First-principles data

SevenNet-l3i5 (machine-learned potential) run on KTiS₂ (space group R3̄m) finished: cell volume V (hexagonal axes, 12 atoms) = 254.2 Å³, volume per atom = 21.19 Å³
r2SCAN run on Cu₃Ga (space group I4/mmm) finished: unit cell volume (Z = 2) = 97.12 Å³, volume per atom = 12.14 Å³
r2SCAN run on TaNb₇C₄N₄ (space group C2) finished: unit-cell volume = 357.6 Å³, number of formula units Z = 2
PBEsol run on NbTiSiGe (space group Pmmm) finished: unit cell volume (Z = 2) = 124.4 Å³, volume per atom = 15.55 Å³
r²SCAN+rVV10 run on Pd₃Al (space group Immm) finished: cell volume (Z = 2) = 115.2 Å³
r2SCAN run on CaPt₅As (space group P4/mmm) finished: unit cell volume (7 atoms) = 117.5 Å³, volume per atom = 16.78 Å³
PBEsol run on TaGe₂Sb (space group R3m) finished: volume of the conventional unit cell (hexagonal axes, Z = 3) = 242.1 Å³
rigid-ion Morse (force field) run on ordered Sn₀.₅Si₀.₅O₂ (space group I4₁md) finished: volume of the conventional unit cell = 245.0 Å³, number of atoms in the cell = 24
PET-OMat-S (machine-learned potential) run on GaPb2Sn2 (space group P2/c) finished: conventional cell volume (10 atoms) = 285.8 Å³
r2SCAN run on K₂NbOF₅ (space group I4) finished: volume of the conventional unit cell = 313.7 Å³, number of formula units Z = 2
PET-OMAD-S (machine-learned potential) run on GaVSe₄ (space group Pnc2) finished: volume of the unit cell (Z = 2) = 241.0 Å³, volume per atom = 20.08 Å³
PBE run on Cu₂SnMoS₆ (space group R3) finished: cell volume (hexagonal axes, Z = 3) = 589.4 Å³
r2SCAN run on YCo₂Si₅ (space group P4mm) finished: unit cell volume (Z = 1) = 114.5 Å³, volume per atom = 14.31 Å³
N12 run on Sc3Mn2IrSn2Ge (space group Pm) finished: unit cell volume (9 atoms) = 158.5 Å³, volume per atom = 17.61 Å³
optPBE-vdW run on Lu₂Ga (space group I4/mmm) finished: unit-cell volume (6 atoms) = 144.8 Å³
r2SCAN run on Cd2SSe (space group P3m1) finished: unit cell volume = 217.3 Å³, number of formula units Z = 2
PET-OMat-S (machine-learned potential) run on FeAg3 (space group Pmm2) finished: volume of the unit cell = 66.16 Å³, number of formula units Z = 1
PBEsol run on rock-salt HfC (space group Fm-3m) finished: unit cell volume (Z = 4) = 97.65 Å³, volume per atom = 12.21 Å³
r2SCAN run on hexagonal indium mononitride finished: unit-cell volume = 62.36 Å³, number of formula units Z = 2
HSE06 run on CaCdAs (space group C2/m) finished: cell volume V = 311.9 Å³, number of formula units Z = 4, volume per atom = 26.00 Å³
PET-OMat-S (machine-learned potential) run on TiNbO₄ (space group Cmmm) finished: volume of the conventional unit cell = 138.0 Å³, number of formula units Z = 2
PBEsol run on lambda-WFe₂ (remark: doubtful) finished: volume of the unit cell = 141.2 Å³, number of formula units Z = 4
r2SCAN run on Fe₉AsTe₇ (space group P4mm) finished: unit cell volume (Z = 1) = 409.4 Å³, volume per atom = 24.08 Å³
optB88-vdW run on dimanganese phosphide (Mn₂P) (space group P6₃/mmc) finished: unit cell volume = 69.22 Å³, number of formula units Z = 2